Computed values

crystal & symmetry & method & unit-cell volume [Å³] & number of formula units Z \\
\hline
Ge₂SSe & Pmc2₁, no. 26 & rev-vdW-DF2 & 178.6 & 2 \\